crystal & space group & theory & result \\
\hline
Cu2 Ge2 Sc1 & I4/mmm, tetragonal & r²SCAN & unit cell volume 156.3 Å³; number of atoms in the cell 10 \\
Lu1 N8 O6 Si6 Y3 & Cm, monoclinic & GGA-PBEsol & unit cell volume (48 atoms) 557.8 Å³ \\
Li1 Mn3 Na1 Te4 & Cm, monoclinic & GGA-PBEsol & unit cell volume 493.0 Å³; number of formula units Z 2 \\
Ti3Ir2Zn3 & P-62m & GGA-PBEsol & unit cell volume 122.7 Å³; number of formula units Z 1 \\
lithium carbonate & P63/mmc, hexagonal & SevenNet-l3i5+D3(BJ) (machine-learned potential) & unit cell volume 113.5 Å³; number of atoms in the cell 12; volume per atom 9.456 Å³ \\
K2UF6 & P-62m & SevenNet-0 (machine-learned potential) & unit cell volume 144.6 Å³; number of formula units Z 1 \\
H6 Na5 Rb1 & P-62m, hexagonal & r²SCAN & unit cell volume 194.4 Å³; number of atoms in the cell 12 \\
delafossite CuInO2 & R-3m & GGA-PBE & unit cell volume (hexagonal axes, Z = 3) 171.3 Å³ \\
GaPbS & R-3m & optB88-vdW & unit cell volume (hexagonal axes) 478.5 Å³; number of atoms in the cell 18 \\
Co1 In2 Li4 Zn1 & R3m, rhombohedral & GGA-PBEsol & unit cell volume (hexagonal axes) 364.7 Å³; number of formula units Z 3 \\
Hf1 Mg3 Pd3 Ti2 Zr3 & Cmm2, orthorhombic & r²SCAN & unit cell volume (Z = 2) 457.2 Å³ \\
Fe1 Rh2 Sn1 & I4/mmm, tetragonal & PET-OMat (a learned potential that was trained on PBE), at its own relaxed structure and not DFT's & unit cell volume (8 atoms) 122.0 Å³; volume per atom 15.25 Å³ \\
Ba1 Ca2 O1 Sb2 Sr1 & I4mm, tetragonal & PBEsol0 & unit cell volume 395.8 Å³; number of formula units Z 2 \\
Cl6 Cs1 Hf1 K1 & F-43m, cubic & r²SCAN & unit cell volume 1087 Å³; number of formula units Z 4 \\
Ca1 Co2 P2 & I4/mmm, tetragonal & r²SCAN & unit cell volume 140.6 Å³; number of formula units Z 2; volume per atom 14.06 Å³ \\
CuGeAsSe & R3m & HSE & unit cell volume (hexagonal axes) 263.2 Å³; number of formula units Z 3 \\
Bi2 Ga1 Hf2 Ta1 Zr3 & Amm2, orthorhombic & AM05 & unit cell volume 382.8 Å³; number of atoms in the cell 18 \\
Au2 F7 Na1 & C2/c, monoclinic & r²SCAN & unit cell volume (40 atoms) 616.4 Å³ \\
NbMoO4 & Pmn21 & GGA-PBEsol & unit cell volume (Z = 2) 134.9 Å³; volume per atom 11.24 Å³ \\
Al3 Pd4 Zr1 & R-3m, rhombohedral & r²SCAN & unit cell volume (hexagonal axes, 24 atoms) 374.6 Å³; volume per atom 15.61 Å³ \\
Al4 C5 Hf1 Ti1 & R3m, rhombohedral & GGA-PBEsol & unit cell volume (hexagonal axes) 371.9 Å³; number of atoms in the cell 33 \\
YCoSb2 & P4/nmm & MACE-MPA-0 (machine-learned potential) & unit cell volume (8 atoms) 178.5 Å³ \\
Co2 Se3 Sn3 & R-3, rhombohedral & r²SCAN & unit cell volume (hexagonal axes, Z = 12) 1993 Å³ \\
cubic rubidium borohydride & F-43m, cubic & vdW-DF3-opt2 & unit cell volume (Z = 4) 321.1 Å³ \\